Formula	Space group	Theory	Result
Ba$_2$IrPdZn$_6$	No. 225	DFT-r2SCAN	Ba 5d partial density of states at the Fermi level per eV per Ba atom 0.47; Ir 5d partial density of states at the Fermi level per eV per Ir atom 0.087; Pd 4d partial density of states at the Fermi level per eV per Pd atom 0.071; Zn 3d partial density of states at the Fermi level per eV per Zn atom 0.004
LaZnAl3	I-4m2	DFT-r2SCAN	La 5d partial density of states at the Fermi level per eV per La atom 0.32; La 4f partial density of states at the Fermi level per eV per La atom 0.10; Zn 3d partial density of states at the Fermi level per eV per Zn atom 0.008; Al 3p partial density of states at the Fermi level per eV per Al atom 0.15
Sc$_2$Pd$_2$Au	No. 15	DFT-r2SCAN	Sc 3d partial density of states at the Fermi level per eV per Sc atom 0.75; Pd 4d partial density of states at the Fermi level per eV per Pd atom 0.14; Au 5d partial density of states at the Fermi level per eV per Au atom 0.075
LiCrN$_2$	No. 33	DFT-r2SCAN	Cr 3d partial density of states at the Fermi level per eV per Cr atom 0.65; N 2p partial density of states at the Fermi level per eV per N atom 0.18
Ba$_4$Bi$_3$MgO$_{12}$	No. 229	DFT-r2SCAN	Ba 5d partial density of states at the Fermi level per eV per Ba atom 0.002; Bi 6s partial density of states at the Fermi level per eV per Bi atom 0.15; Bi 6p partial density of states at the Fermi level per eV per Bi atom 0.016; O 2p partial density of states at the Fermi level per eV per O atom 0.087
HfZrFe$_2$	No. 123	DFT-r2SCAN	Hf 5d partial density of states at the Fermi level per eV per Hf atom 0.25; Zr 4d partial density of states at the Fermi level per eV per Zr atom 0.25; Fe 3d partial density of states at the Fermi level per eV per Fe atom 0.33
Sc$_2$OsZn	No. 123	DFT-r2SCAN	Sc 3d partial density of states at the Fermi level per eV per Sc atom 0.52; Os 5d partial density of states at the Fermi level per eV per Os atom 0.22; Zn 3d partial density of states at the Fermi level per eV per Zn atom 0.013
Hf$_2$Rh$_5$Sb	No. 55	DFT-r2SCAN	Hf 5d partial density of states at the Fermi level per eV per Hf atom 0.024; Rh 4d partial density of states at the Fermi level per eV per Rh atom 0.077; Sb 5s partial density of states at the Fermi level per eV per Sb atom 0.006; Sb 5p partial density of states at the Fermi level per eV per Sb atom 0.028
LaMn$_3$Si$_2$	No. 12	DFT-r2SCAN	La 5d partial density of states at the Fermi level per eV per La atom 0.51; La 4f partial density of states at the Fermi level per eV per La atom 0.11; Mn 3d partial density of states at the Fermi level per eV per Mn atom 0.80; Si 3p partial density of states at the Fermi level per eV per Si atom 0.26
Mg2Zn4Ga3	P-1	DFT-r2SCAN	Zn 3d partial density of states at the Fermi level per eV per Zn atom 0.010; Ga 4s partial density of states at the Fermi level per eV per Ga atom 0.074; Ga 4p partial density of states at the Fermi level per eV per Ga atom 0.36
RhInSn	I4/mmm	DFT-r2SCAN	Rh 4d partial density of states at the Fermi level per eV per Rh atom 0.63; In 5s partial density of states at the Fermi level per eV per In atom 0.084; In 5p partial density of states at the Fermi level per eV per In atom 0.37; Sn 5s partial density of states at the Fermi level per eV per Sn atom 0.17; Sn 5p partial density of states at the Fermi level per eV per Sn atom 0.27
PdGa2	Fm-3m	DFT-r2SCAN	Pd 4d partial density of states at the Fermi level per eV per Pd atom 0.18; Ga 4s partial density of states at the Fermi level per eV per Ga atom 0.075; Ga 4p partial density of states at the Fermi level per eV per Ga atom 0.33
CaIn$_2$SnBi$_2$	No. 26	r2SCAN+rVV10	Ca 3d partial density of states at the Fermi level per eV per Ca atom 0.33; In 5s partial density of states at the Fermi level per eV per In atom 0.11; In 5p partial density of states at the Fermi level per eV per In atom 0.32; Sn 5s partial density of states at the Fermi level per eV per Sn atom 0.062; Sn 5p partial density of states at the Fermi level per eV per Sn atom 0.37; Bi 6s partial density of states at the Fermi level per eV per Bi atom 0.040
Mg$_4$Pt$_2$InSi	No. 187	DFT-r2SCAN	Pt 5d partial density of states at the Fermi level per eV per Pt atom 0.10; In 5s partial density of states at the Fermi level per eV per In atom 0.043; In 5p partial density of states at the Fermi level per eV per In atom 0.33; Si 3p partial density of states at the Fermi level per eV per Si atom 0.26
LiYb2InGe2	Pnma	DFT-r2SCAN	Yb 5d partial density of states at the Fermi level per eV per Yb atom 0.094; Yb 4f partial density of states at the Fermi level per eV per Yb atom 0.30; In 5s partial density of states at the Fermi level per eV per In atom 0.011; In 5p partial density of states at the Fermi level per eV per In atom 0.034; Ge 4s partial density of states at the Fermi level per eV per Ge atom 0.005; Ge 4p partial density of states at the Fermi level per eV per Ge atom 0.060
Y$_3$NS$_2$	No. 71	DFT-r2SCAN	Y 4d partial density of states at the Fermi level per eV per Y atom 0.55; N 2p partial density of states at the Fermi level per eV per N atom 0.069; S 3p partial density of states at the Fermi level per eV per S atom 0.070
Hf2InN	R3m	DFT-r2SCAN	Hf 5d partial density of states at the Fermi level per eV per Hf atom 0.53; In 5s partial density of states at the Fermi level per eV per In atom 0.016; In 5p partial density of states at the Fermi level per eV per In atom 0.15; N 2p partial density of states at the Fermi level per eV per N atom 0.050
Ni9CuGe2	P4/mmm	DFT-r2SCAN	Ni 3d partial density of states at the Fermi level per eV per Ni atom 0.86; Cu 3d partial density of states at the Fermi level per eV per Cu atom 0.37; Ge 4s partial density of states at the Fermi level per eV per Ge atom 0.094; Ge 4p partial density of states at the Fermi level per eV per Ge atom 0.17
La2Pt4AuSn3	P-4m2	DFT-r2SCAN	La 5d partial density of states at the Fermi level per eV per La atom 0.68; La 4f partial density of states at the Fermi level per eV per La atom 0.083; Pt 5d partial density of states at the Fermi level per eV per Pt atom 0.29; Au 5d partial density of states at the Fermi level per eV per Au atom 0.12; Sn 5s partial density of states at the Fermi level per eV per Sn atom 0.036; Sn 5p partial density of states at the Fermi level per eV per Sn atom 0.48
SrMgZnSn$_2$	No. 119	DFT-r2SCAN	Sr 4d partial density of states at the Fermi level per eV per Sr atom 0.31; Zn 3d partial density of states at the Fermi level per eV per Zn atom 0.007; Sn 5s partial density of states at the Fermi level per eV per Sn atom 0.054; Sn 5p partial density of states at the Fermi level per eV per Sn atom 0.29
LaAg$_2$Ga	No. 38	DFT-r2SCAN	La 5d partial density of states at the Fermi level per eV per La atom 0.92; La 4f partial density of states at the Fermi level per eV per La atom 0.098; Ag 4d partial density of states at the Fermi level per eV per Ag atom 0.053; Ga 4s partial density of states at the Fermi level per eV per Ga atom 0.041; Ga 4p partial density of states at the Fermi level per eV per Ga atom 0.47
Sc$_2$InAl$_5$	No. 38	DFT-r2SCAN	Sc 3d partial density of states at the Fermi level per eV per Sc atom 0.74; In 5s partial density of states at the Fermi level per eV per In atom 0.071; In 5p partial density of states at the Fermi level per eV per In atom 0.24; Al 3p partial density of states at the Fermi level per eV per Al atom 0.26
La$_4$AuAsSe$_2$	No. 10	r2SCAN+rVV10	La 5d partial density of states at the Fermi level per eV per La atom 0.99; La 4f partial density of states at the Fermi level per eV per La atom 0.11; Au 5d partial density of states at the Fermi level per eV per Au atom 0.046; As 4s partial density of states at the Fermi level per eV per As atom 0.003; As 4p partial density of states at the Fermi level per eV per As atom 0.080; Se 4p partial density of states at the Fermi level per eV per Se atom 0.082
SrRh$_3$C	No. 221	DFT-r2SCAN	Sr 4d partial density of states at the Fermi level per eV per Sr atom 0.11; Rh 4d partial density of states at the Fermi level per eV per Rh atom 0.94; C 2p partial density of states at the Fermi level per eV per C atom 0.042